We ran r2SCAN+U on ScCrTeO6 (space group P-31c) and found that its mean Bader basin volume (Sc) is 8.7 Å³, its mean Bader basin volume (Cr) is 7.6 Å³, its mean Bader basin volume (Te) is 8.3 Å³ and its mean Bader basin volume (O) is 12.7 Å³. We ran r2SCAN+rVV10 on C14H10MnN6Ni (space group C2/m) and found that its electron mass within layers is 2.0 m_e, its electron density of states mass is 5.0 m_e, its effective density of conduction states at 300 K is 2.8e+20 per cm³, its distance to the next conduction band of its spin is 0.01 eV, its hole density of states mass is 15 m_e and its effective density of valence states at 300 K is 1.4e+21 per cm³. We ran r2SCAN on Ba3Pt3Zn (space group C2/m) and found that its formation energy is -0.78 eV/atom. When C10H24CuN4O14 (space group P-1) is calculated with r2SCAN+rVV10, the nearest neighbours (H–O) is 0.97 Å, the nearest neighbours (N–H) is 1.02 Å, the nearest neighbours (H–C) is 1.09 Å, the nearest neighbours (C–O) is 1.24 Å and the nearest neighbours (Cu–O) is 1.95 Å. We ran r2SCAN+rVV10 on amorphous Hf86Mg14 oxide (remark: a learned potential made the glass) and found that its density is 8.912 g/cm³, its Young's modulus is 142.015 GPa, its mean coordination of the cations is 6.148, its mean bond length is 2.095 Å and its formation energy is -3.649 eV/atom. We ran HSE06, corrected for spin-orbit coupling on pyrite-type OsS2 (space group Pa-3) and found that its formation energy is -0.52 eV/atom. Experimentally, it has a formation enthalpy of -35 kcal/mol (298 K). We ran r2SCAN with HSE06 band edges on the Si(111)–La5Si3 interface, with Te segregated at the interface (remark: this method failed its lab check) and found that its electron barrier is 0.39 eV and its hole barrier is 0.72 eV. We ran r2SCAN+rVV10 on Tl3RhCl7 (space group Cm) and found that its formation energy is -1.00 eV/atom. When Mg at the Zn position (Mg_Zn) (next to 4 Au, 4 Ir and 6 Zn) in Ir2AuZn3 (space group P4/mmm) (1 in 12) is calculated with PBEsol, the substitution energy is -0.47 eV. We ran r2SCAN on KYSTe (space group R3m) and found that its lowest optical phonon at the zone centre (negative if imaginary) is 98.85 cm⁻¹, its mean electronic relative permittivity is 5.365, its long-wavelength refractive index (mean over directions) is 2.316 and its birefringence (extraordinary less ordinary index) is -0.379. When Ga2O(PO4) (space group P-1) (at 300 K) is calculated with r2SCAN, the median free path (heat carriers) is 8.8 nm, the median speed (heat carriers) is 3.3 km/s and the median lifetime (heat carriers) is 2.3 ps. When the In0.6875Al0.3125As0.75P0.25/In0.375Al0.3125Ga0.3125As heterojunction, coherently strained to (001)-oriented InP is calculated with HSE06+SOC, the electron barrier from the first layer into the second is -0.024 eV, the hole barrier from the first layer into the second is -0.085 eV, the calculated first layer's gap is 1.236 eV and the calculated second layer's gap is 1.127 eV. When CaMn3Sn4O12 (space group Im-3) is calculated with r2SCAN+U shifted to the HSE06 gap, the direct absorption at 589 nm is 0.26 per μm and the efficiency of an ideal solar cell 0.5 μm thick by direct absorption is 9.8 %. We ran r2SCAN on Cr2Ni9Cu (space group P4/mmm) and found that its magnetic moment is 0.27 μB/atom. We ran r2SCAN+rVV10 on P-3m1 BaMg2As2(0001) on a Cmcm La3TaO7(110) substrate and found that its work of separation is 1.48 J/m², its shortest distance across is 1.92 Å and its interface dipole is 2.34 eV. When the Al–vacancy complex (Al_Ga–V_Ga) in IGZO (InGaZnO4) (space group P2/m) (an ordered alloy) is calculated with HSE06 (remark: Al_Ga–v_Ga can rearrange into a lower defect; v_Ga can rearrange into a lower defect), the binding energy (positive if they attract) (Al_Ga(0) + v_Ga(-3) → Al_Ga–v_Ga(-3)) is 0.05 eV. When P42/mnm MgF2(110) on Cmcm YBO3(100) is calculated with r2SCAN+rVV10, the work of separation is 1.23 J/m², the shortest distance across is 2.08 Å and the interface dipole is 2.06 eV. We ran r2SCAN+rVV10 on Pmmn CuTe(001) on a P21/c HfO2(111) substrate (remark: this method failed a lab check: work of separation) and found that its work of separation is 0.441 J/m². When CuC10N2H6I4Cl2 (space group P-1) is calculated with r2SCAN+rVV10 shifted to the HSE06 gap, the refractive index at long wavelengths is 1.91, the electronic permittivity is 3.65, the refractive index at 589 nm is 1.97, the birefringence at long wavelengths is 0.423, the birefringence at 589 nm is 0.469 and the Abbe number is 18. We ran r2SCAN+rVV10 on RbNbSe3 (space group Cmc21) and found that its colour CIELAB (L*) is 65, its colour CIELAB (a*) is 4, its colour CIELAB (b*) is 4 and its colour CIELAB (C*) is 6. We ran r2SCAN on YAu4Si2 (space group Cmmm) and found that its elastic constant (C11) is 171 GPa, its elastic constant (C12) is 118 GPa, its elastic constant (C13) is 71.0 GPa, its elastic constant (C22) is 179 GPa, its elastic constant (C23) is 120 GPa and its elastic constant (C33) is 176 GPa. When Bi2Te2O5(TeO3)2 (space group P21/c) is calculated with r2SCAN shifted to the HSE06 gap, the onset of direct absorption at 1 per μm is 4.17 eV, the calculated onset above band gap is 0.11 eV, the onset of direct absorption at 10 per μm is 4.45 eV, the direct absorption at 589 nm is 0.00 per μm and the efficiency of an ideal solar cell 0.5 μm thick by direct absorption is 0.0 %. When CuAu2Zn (space group I-4m2) is calculated with r2SCAN, the colour CIELAB (L*) is 87, the colour CIELAB (a*) is 7, the colour CIELAB (b*) is 21 and the colour CIELAB (C*) is 22. We ran r2SCAN on In5P2AsNSb (space group Cm) and found that its density is 5.542 g/cm³, its mean distance to the nearest neighbour is 2.446 Å, its lattice constant a is 13.79 Å, its lattice constant b is 4.164 Å, its lattice constant c is 10.23 Å and its β of the conventional cell is 120.3 °. When Ba2Rh2Sb (space group C2/c) is calculated with r2SCAN+rVV10, the calculated band gap is 0.00 eV. When the Ti interstitial (Ti_i) in B-tantala (space group C2/c) is calculated with HSE06 (remark: further charges may be stable), the emission width at 300 K (hole capture at charge +3) is 0.75 eV. When ReTeS (space group F-43m) is calculated with r2SCAN+SOC (remark: The undoped crystal's own electrons and holes change the coefficient by 10 μV/K or more up to 10¹⁹ per cm³ at 300 K, up to 10¹⁹ at 600 K and up to 10²⁰ at 900 K, and the second set's often at heavier doping and lower temperature too. Those values hang on the gap, and on giving electrons and holes the same relaxation time. r2SCAN usually makes a gap too narrow. HSE06 gives these bands a gap of 0.43 eV), the undoped Seebeck coefficient with scattering by density of states (300 K) is 164 μV/K, the undoped Seebeck coefficient with scattering by density of states (600 K) is 155 μV/K and the undoped Seebeck coefficient with scattering by density of states (900 K) is 138 μV/K. We ran r2SCAN on EuNb2V2O11 (space group R-3m) and found that its field gradient Vzz (Eu) is -25.5 ×10²¹ V/m², its field gradient's asymmetry (Eu) is 0.07, its quadrupole coupling size (Eu) is 556 MHz, its highest NQR line (Eu) is 167 MHz, its field gradient Vzz (Nb) is -1.07 ×10²¹ V/m² and its field gradient's asymmetry (Nb) is 0.06. When MnFe5 (space group Cmmm) is calculated with r2SCAN, the unscreened plasma energy of free electrons is 5.69 eV, the least unscreened plasma energy over polarisations is 5.35 eV, the lowest plasmon is 8.90 eV, the sunlight absorbed by an opaque piece is 40 %, the daylight through a 10 nm film is 29 % and the width of hyperbolic range is 0.00 eV. We ran r2SCAN on AuHf4N2S (space group P-6m2) and found that its nearest neighbours (Hf–N) is 2.24 Å, its nearest neighbours (Hf–S) is 2.62 Å and its nearest neighbours (Au–Hf) is 2.90 Å. When C14H13IN2O5 (space group Cc) is calculated with r2SCAN+rVV10, the calculated least direct gap is 3.19 eV and the calculated band gap with spin-orbit coupling is 3.14 eV. We ran r2SCAN+rVV10 on La6SbP2Se3 (space group C2/m) and found that its width of hyperbolic range is 0.00 eV and its mean interband ε2 from 800 to 2500 nm is 4.3.